Ni2FeF6 (nickel iron fluoride) [Pbcn, #60] by r²SCAN+U (remark: without scattering by spins) -> κph,a (300 K, r2SCAN+U BTE) 4.17 W/(m K), b-axis lattice thermal conductivity κl at T = 300 K from Boltzmann transport theory at the r²SCAN+U level 5.55 W/(m K), r²SCAN+U Boltzmann transport lattice thermal conductivity κ_lat along [001] at 300 K 5.45 W/(m K), lattice thermal conductivity along the most conductive direction at 300 K (BTE, r2SCAN+U) 5.55 W/(m K), orientation-averaged κph at 300 K with all elements monoisotopic (Boltzmann transport, r2SCAN with a Hubbard U correction) 5.11 W/(m K)